Simulation summary

compound; space group; method; rms group velocity of electrons at the Fermi energy [10⁵ m/s]; plasma energy along the a direction [eV]; intraband plasma frequency for b-axis polarisation [eV]; ħω_p,c [eV]
Ir3NiSi2; P-4m2; r2SCAN; 6.97; 7.09; 7.09; 6.41
BaOsSi; P4/nmm; r2SCAN; 3.24; 2.69; 2.69; 1.07
GaPdSc; Pnma; r2SCAN; 5.51; 5.57; 4.40; 3.56
Fe2P-type Pd2Si; -; r2SCAN; 7.44; 4.19; 4.19; 4.94
SnGaPt2; P6_3/mmc; r2SCAN; 8.81; 6.41; 6.41; 4.46